Simulation summary

## 2H-WS2 in P63/mmc
MACE-MPA-0+D3(BJ) (machine-learned potential) results
volume of the unit cell (6 atoms): 107.6 Å³
volume per atom: 17.93 Å³

## monoclinic HfZr2S2Te3Se in Cm
r²SCAN+D3(BJ) results
unit cell volume: 499.6 Å³
number of atoms in the cell: 18
volume per atom: 27.75 Å³

## SrCd6Zn4 in P-6m2
MACE-MPA-0 (machine-learned potential) results
unit cell volume: 241.2 Å³
number of formula units Z: 1
volume per atom: 21.93 Å³

## tetragonal BaSr3Sb2O in I4mm
r2SCAN results
unit cell volume: 449.5 Å³
number of atoms in the cell: 14